Computed values

Formula & measured & Method & Remark & Result \\
\hline
Au(111) on BaO-ended BaZrO3(001) (cubic perovskite structure) & - & r²SCAN+rVV10 with HSE06 band edges & - & Schottky barrier to the conduction band 3.13 eV \\
R-3m Sb(01-15) on R-3c GaF3(0001) & - & r²SCAN+rVV10 with HSE06 band edges & this method failed a lab check: a barrier's change between two metals on one substrate & Schottky barrier to the conduction band 1.93 eV; Schottky barrier to the valence band 5.83 eV \\
Er$_{2}$Pt on a diamond(111) substrate & - & r²SCAN with HSE06 band edges & this method failed its lab check; 4f levels left out & Schottky barrier to the conduction band 3.94 eV; Schottky barrier to the valence band 1.35 eV \\
AuZn on InP(001) & - & r²SCAN with HSE06 band edges & this method failed its lab check & Schottky barrier to the conduction band 0.56 eV; Schottky barrier to the valence band 0.78 eV \\
RhIn on a GaN(0001) substrate & - & r²SCAN with HSE06 band edges & this method failed its lab check & Schottky barrier to the conduction band 0.81 eV; Schottky barrier to the valence band 2.34 eV \\
As(0001)–ML MoSi$_{2}$N$_{4}$ interface & - & r²SCAN+rVV10 with HSE06 band edges & this method failed a lab check: a barrier's change between two contacts, against spectra & Schottky barrier to the conduction band 0.871 eV; Schottky barrier to the valence band 1.506 eV \\
NiSi$_{2}$ on a Si(111) substrate, with P segregation & - & r²SCAN with HSE06 band edges & this method failed its lab check & Schottky barrier to the conduction band 0.15 eV; Schottky barrier to the valence band 0.97 eV \\
Ti$_{5}$Si$_{3}$ on a Si(111) substrate, with Y segregation & - & r²SCAN with HSE06 band edges & this method failed its lab check & Schottky barrier to the conduction band 0.29 eV; Schottky barrier to the valence band 0.83 eV \\
Ni(111) on Ga2O3(11−20) (corundum structure) & Ni on Ga2O3 (β): Schottky barrier for electrons = 1.1 eV (298 K, Ni/Au contact, ideality factor 1.08) & r²SCAN+rVV10 with HSE06 band edges & - & Schottky barrier to the conduction band 1.01 eV \\
P$\bar{3}$m1 HfS$_{2}$(0001) contacted by C2/m Hf$_{2}$Te(001) & - & r²SCAN+rVV10 with HSE06 band edges & this method failed a lab check: a barrier's change between two metals on one substrate & Schottky barrier to the conduction band 0.23 eV; Schottky barrier to the valence band 1.62 eV \\
Imma MgB$_{7}$(010) contacted by Fm$\bar{3}$m Au(100), lattice match 4 & - & r²SCAN+rVV10 with HSE06 band edges & this method failed a lab check: a barrier's change between two metals on one substrate & Schottky barrier to the conduction band 1.32 eV; Schottky barrier to the valence band 0.835 eV \\
Fm-3m TaN(100) on Fm-3m BaS(100) & - & r²SCAN+rVV10 with HSE06 band edges & this method failed a lab check: a barrier's change between two metals on one substrate & Schottky barrier to the conduction band 0.11 eV; Schottky barrier to the valence band 2.95 eV \\
C2/m SrBi$_{2}$O$_{4}$(100) contacted by P4/mbm Nb$_{3}$Si$_{2}$(110) & - & r²SCAN+rVV10 with HSE06 band edges & this method failed a lab check: a barrier's change between two metals on one substrate & Schottky barrier to the conduction band 0.49 eV; Schottky barrier to the valence band 3.05 eV \\
Au(001)/scheelite-structured CaMoO$_{4}$(001) stack & - & r²SCAN+rVV10 with HSE06 band edges & - & Schottky barrier to the conduction band 1.09 eV \\
P$\bar{3}$m1 MgI$_{2}$(0001) contacted by I4/mcm Fe$_{2}$B(001) & - & r²SCAN+rVV10 with HSE06 band edges & this method failed a lab check: a barrier's change between two metals on one substrate & Schottky barrier to the conduction band 2.62 eV; Schottky barrier to the valence band 1.52 eV \\
NiP$_{3}$ on an AlGaN$_{2}$(0001) substrate & - & r²SCAN with HSE06 band edges & this method failed its lab check & Schottky barrier to the conduction band 1.78 eV; Schottky barrier to the valence band 2.40 eV \\
Ni(001) on V2O5(001) (shcherbinaite structure) & - & r²SCAN+rVV10 with HSE06 band edges & - & Schottky barrier to the conduction band 0.60 eV \\
NiBi$_{2}$ on an AlN(10$\bar{1}$0) substrate & - & r²SCAN with HSE06 band edges & this method failed its lab check & Schottky barrier to the conduction band 2.97 eV; Schottky barrier to the valence band 2.63 eV \\
P6$_{3}$/mmc BN(0001) contacted by Pm$\bar{3}$m YPt$_{3}$(111) & - & r²SCAN+rVV10 with HSE06 band edges & this method failed a lab check: a barrier's change between two metals on one substrate & Schottky barrier to the conduction band 2.29 eV; Schottky barrier to the valence band 3.23 eV \\
I$\bar{4}$2d CdGeAs$_{2}$(110) contacted by Fm$\bar{3}$m Cu(110), lattice match 2 & - & r²SCAN+rVV10 with HSE06 band edges & this method failed a lab check: a barrier's change between two metals on one substrate & Schottky barrier to the conduction band 0.0139 eV; Schottky barrier to the valence band 0.440 eV \\
P$\bar{3}$m1 CaO$_{2}$H$_{2}$(0001) contacted by P6$_{3}$/mmc Hf(0001) & - & r²SCAN+rVV10 with HSE06 band edges & this method failed a lab check: a barrier's change between two metals on one substrate & Schottky barrier to the conduction band 1.63 eV; Schottky barrier to the valence band 4.51 eV \\
Sn(100)/scheelite-structured LiYF$_{4}$(101) stack & - & r²SCAN+rVV10 with HSE06 band edges & - & Schottky barrier to the conduction band 3.82 eV \\
Pd(001)/rutile-structured SnO$_{2}$(101) stack & - & r²SCAN+rVV10 with HSE06 band edges & - & Schottky barrier to the conduction band 0.299 eV \\
GdSi on SiGe(110) & - & r²SCAN with HSE06 band edges & 4f levels left out & Schottky barrier to the conduction band 0.63 eV; Schottky barrier to the valence band 0.40 eV \\